Ta2CaO6 (C2/m) by r2SCAN => phonon entropy at 50 K 12.6 J/(mol K), phonon entropy at 100 K 46.8 J/(mol K), phonon entropy at 200 K 119.7 J/(mol K), phonon entropy at 298 K 180.9 J/(mol K), phonon entropy at 600 K 314.1 J/(mol K), phonon entropy at 1000 K 422.1 J/(mol K)